Q: What does DFT (r2SCAN) give for Co7Si (Fmm2, orthorhombic)?
A: The net magnetization is 1.41 μ_B/atom.

Q: What does DFT (r2SCAN) give for Pt3AuZn2 (P4/mmm, tetragonal)?
A: The ΔHf is -0.42 eV per atom.